DFT results

La2FeGe2 [C2/m] / r2SCAN meta-GGA (remark: metallic, and in good metals electrons carry most of the heat) / K/μ: 1.69 / longitudinal acoustic velocity: 4.21 km s⁻¹ / shear wave velocity: 2.42 km s⁻¹ / Debye velocity: 2.69 km s⁻¹ / ΘD: 278 K / κL,min: 0.61 W/m·K
TbAsS [Pnma, orthorhombic] / r2SCAN meta-GGA (remark: metallic, and in good metals electrons carry most of the heat) / K/μ: 1.47 / longitudinal acoustic velocity: 4.94 km s⁻¹ / shear wave velocity: 2.95 km s⁻¹ / Debye velocity: 3.26 km s⁻¹ / ΘD: 352 K / κL,min: 0.79 W/m·K
Ga2CuAgSe4 [I-4, tetragonal] / r2SCAN meta-GGA / K/μ: 2.64 / longitudinal acoustic velocity: 4.14 km s⁻¹ / shear wave velocity: 2.08 km s⁻¹ / Debye velocity: 2.33 km s⁻¹ / ΘD: 243 K / κL,min: 0.57 W/m·K
Cu2Pd6B [Fm-3m, cubic] / r2SCAN meta-GGA (remark: metallic, and in good metals electrons carry most of the heat) / K/μ: 3.85 / longitudinal acoustic velocity: 4.70 km s⁻¹ / shear wave velocity: 2.07 km s⁻¹ / Debye velocity: 2.33 km s⁻¹ / ΘD: 290 K / κL,min: 0.85 W/m·K
Ag4Pd4Mg [I4/mmm, tetragonal] / r2SCAN meta-GGA (remark: metallic, and in good metals electrons carry most of the heat) / K/μ: 2.90 / longitudinal acoustic velocity: 4.31 km s⁻¹ / shear wave velocity: 2.09 km s⁻¹ / Debye velocity: 2.35 km s⁻¹ / ΘD: 278 K / κL,min: 0.74 W/m·K
Fe5NbP6O24 [P1, triclinic] / r2SCAN+U / K/μ: 2.76 / longitudinal acoustic velocity: 7.57 km s⁻¹ / shear wave velocity: 3.74 km s⁻¹ / Debye velocity: 4.20 km s⁻¹ / ΘD: 541 K / κL,min: 1.6 W/m·K
CuCdF4 [I4/mcm] / r2SCAN meta-GGA / K/μ: 2.84 / longitudinal acoustic velocity: 5.17 km s⁻¹ / shear wave velocity: 2.53 km s⁻¹ / Debye velocity: 2.84 km s⁻¹ / ΘD: 368 K / κL,min: 1.1 W/m·K
NH4C2HO4 [P2_1/c, monoclinic] / r2SCAN+rVV10 / K/μ: 2.83 / longitudinal acoustic velocity: 4.61 km s⁻¹ / shear wave velocity: 2.26 km s⁻¹ / Debye velocity: 2.54 km s⁻¹ / ΘD: 368 K / κL,min: 1.2 W/m·K
Sr2CaSnSe4 [P2/m] / r2SCAN+rVV10 / K/μ: 1.66 / longitudinal acoustic velocity: 4.39 km s⁻¹ / shear wave velocity: 2.54 km s⁻¹ / Debye velocity: 2.82 km s⁻¹ / ΘD: 274 K / κL,min: 0.56 W/m·K
Rh3Mg5 [I4/mmm, tetragonal] / r2SCAN meta-GGA (remark: metallic, and in good metals electrons carry most of the heat) / K/μ: 1.92 / longitudinal acoustic velocity: 5.41 km s⁻¹ / shear wave velocity: 3.00 km s⁻¹ / Debye velocity: 3.34 km s⁻¹ / ΘD: 395 K / κL,min: 1.0 W/m·K
Ca2TeO5 [C2/c, monoclinic] / r2SCAN meta-GGA / K/μ: 1.87 / longitudinal acoustic velocity: 6.76 km s⁻¹ / shear wave velocity: 3.78 km s⁻¹ / Debye velocity: 4.21 km s⁻¹ / ΘD: 529 K / κL,min: 1.4 W/m·K
Al2Au4ScY [R-3m, rhombohedral] / r2SCAN meta-GGA (remark: metallic, and in good metals electrons carry most of the heat) / K/μ: 3.67 / longitudinal acoustic velocity: 3.66 km s⁻¹ / shear wave velocity: 1.64 km s⁻¹ / Debye velocity: 1.85 km s⁻¹ / ΘD: 207 K / κL,min: 0.55 W/m·K
Sn3Mg6Ba2 [P-62m, hexagonal] / r2SCAN meta-GGA (remark: metallic, and in good metals electrons carry most of the heat) / K/μ: 1.37 / longitudinal acoustic velocity: 4.29 km s⁻¹ / shear wave velocity: 2.61 km s⁻¹ / Debye velocity: 2.88 km s⁻¹ / ΘD: 277 K / κL,min: 0.55 W/m·K
CoCaP2O7 [P-1, triclinic] / r2SCAN+U / K/μ: 1.88 / longitudinal acoustic velocity: 6.10 km s⁻¹ / shear wave velocity: 3.40 km s⁻¹ / Debye velocity: 3.79 km s⁻¹ / ΘD: 501 K / κL,min: 1.4 W/m·K
GaCuAg2S4 [I-4, tetragonal] / r2SCAN meta-GGA (remark: metallic, and in good metals electrons carry most of the heat) / K/μ: 5.47 / longitudinal acoustic velocity: 4.33 km s⁻¹ / shear wave velocity: 1.66 km s⁻¹ / Debye velocity: 1.88 km s⁻¹ / ΘD: 205 K / κL,min: 0.57 W/m·K
Ga3PdBa [Cmcm, orthorhombic] / r2SCAN meta-GGA (remark: metallic, and in good metals electrons carry most of the heat) / K/μ: 1.82 / longitudinal acoustic velocity: 4.07 km s⁻¹ / shear wave velocity: 2.29 km s⁻¹ / Debye velocity: 2.55 km s⁻¹ / ΘD: 272 K / κL,min: 0.62 W/m·K
ZrPd7Ge2 [I4/mmm] / r2SCAN meta-GGA (remark: metallic, and in good metals electrons carry most of the heat) / K/μ: 2.78 / longitudinal acoustic velocity: 4.95 km s⁻¹ / shear wave velocity: 2.44 km s⁻¹ / Debye velocity: 2.74 km s⁻¹ / ΘD: 322 K / κL,min: 0.85 W/m·K
La5Au [P4/mmm] / r2SCAN meta-GGA (remark: metallic, and in good metals electrons carry most of the heat) / K/μ: 1.92 / longitudinal acoustic velocity: 2.82 km s⁻¹ / shear wave velocity: 1.56 km s⁻¹ / Debye velocity: 1.74 km s⁻¹ / ΘD: 159 K / κL,min: 0.31 W/m·K
Zn5PdLa6 [Cmmm, orthorhombic] / r2SCAN meta-GGA (remark: metallic, and in good metals electrons carry most of the heat) / K/μ: 2.30 / longitudinal acoustic velocity: 3.54 km s⁻¹ / shear wave velocity: 1.86 km s⁻¹ / Debye velocity: 2.08 km s⁻¹ / ΘD: 208 K / κL,min: 0.46 W/m·K
Ir4FeY2B4 [Fmmm, orthorhombic] / r2SCAN meta-GGA (remark: metallic, and in good metals electrons carry most of the heat) / K/μ: 1.72 / longitudinal acoustic velocity: 5.68 km s⁻¹ / shear wave velocity: 3.25 km s⁻¹ / Debye velocity: 3.61 km s⁻¹ / ΘD: 456 K / κL,min: 1.2 W/m·K
HgBeTe2 [Pna21] / r2SCAN+rVV10 / K/μ: 2.10 / longitudinal acoustic velocity: 3.47 km s⁻¹ / shear wave velocity: 1.87 km s⁻¹ / Debye velocity: 2.09 km s⁻¹ / ΘD: 206 K / κL,min: 0.44 W/m·K
ZnPd4La2Si3 [P-4m2, tetragonal] / r2SCAN meta-GGA (remark: metallic, and in good metals electrons carry most of the heat) / K/μ: 3.47 / longitudinal acoustic velocity: 4.73 km s⁻¹ / shear wave velocity: 2.16 km s⁻¹ / Debye velocity: 2.43 km s⁻¹ / ΘD: 274 K / κL,min: 0.72 W/m·K
K3ErSi3O8(OH)2 [Pnma] / r2SCAN meta-GGA / K/μ: 1.78 / longitudinal acoustic velocity: 5.37 km s⁻¹ / shear wave velocity: 3.05 km s⁻¹ / Debye velocity: 3.39 km s⁻¹ / ΘD: 422 K / κL,min: 1.1 W/m·K
Bi5AuCa8 [I-4, tetragonal] / r2SCAN+rVV10 / K/μ: 1.87 / longitudinal acoustic velocity: 3.30 km s⁻¹ / shear wave velocity: 1.85 km s⁻¹ / Debye velocity: 2.06 km s⁻¹ / ΘD: 195 K / κL,min: 0.39 W/m·K
Sn2Mg5La [Immm, orthorhombic] / r2SCAN meta-GGA (remark: metallic, and in good metals electrons carry most of the heat) / K/μ: 2.08 / longitudinal acoustic velocity: 4.40 km s⁻¹ / shear wave velocity: 2.38 km s⁻¹ / Debye velocity: 2.66 km s⁻¹ / ΘD: 268 K / κL,min: 0.59 W/m·K
LiLa4NiO8 [Cmmm] / r2SCAN+U / K/μ: 1.80 / longitudinal acoustic velocity: 6.12 km s⁻¹ / shear wave velocity: 3.46 km s⁻¹ / Debye velocity: 3.85 km s⁻¹ / ΘD: 487 K / κL,min: 1.3 W/m·K
Ga6Ca5O14 [Cmc2_1, orthorhombic] / r2SCAN meta-GGA / K/μ: 2.57 / longitudinal acoustic velocity: 6.24 km s⁻¹ / shear wave velocity: 3.16 km s⁻¹ / Debye velocity: 3.54 km s⁻¹ / ΘD: 442 K / κL,min: 1.2 W/m·K
CsHSO4 [P2_1/c, monoclinic] / r2SCAN meta-GGA / K/μ: 2.59 / longitudinal acoustic velocity: 2.92 km s⁻¹ / shear wave velocity: 1.48 km s⁻¹ / Debye velocity: 1.65 km s⁻¹ / ΘD: 193 K / κL,min: 0.50 W/m·K
In2Mg5Sc [Amm2, orthorhombic] / r2SCAN meta-GGA (remark: metallic, and in good metals electrons carry most of the heat) / K/μ: 2.64 / longitudinal acoustic velocity: 4.49 km s⁻¹ / shear wave velocity: 2.25 km s⁻¹ / Debye velocity: 2.53 km s⁻¹ / ΘD: 268 K / κL,min: 0.64 W/m·K
CuNi3FeLa [P-6m2, hexagonal] / r2SCAN meta-GGA (remark: metallic, and in good metals electrons carry most of the heat) / K/μ: 2.25 / longitudinal acoustic velocity: 5.03 km s⁻¹ / shear wave velocity: 2.66 km s⁻¹ / Debye velocity: 2.97 km s⁻¹ / ΘD: 361 K / κL,min: 0.96 W/m·K
Pd4AuZn3 [P4/mmm] / r2SCAN meta-GGA (remark: metallic, and in good metals electrons carry most of the heat) / K/μ: 3.12 / longitudinal acoustic velocity: 4.44 km s⁻¹ / shear wave velocity: 2.10 km s⁻¹ / Debye velocity: 2.36 km s⁻¹ / ΘD: 288 K / κL,min: 0.81 W/m·K
Zn6Ba4F19 [I23, cubic] / r2SCAN meta-GGA (remark: metallic, and in good metals electrons carry most of the heat) / K/μ: 2.26 / longitudinal acoustic velocity: 4.46 km s⁻¹ / shear wave velocity: 2.35 km s⁻¹ / Debye velocity: 2.63 km s⁻¹ / ΘD: 320 K / κL,min: 0.85 W/m·K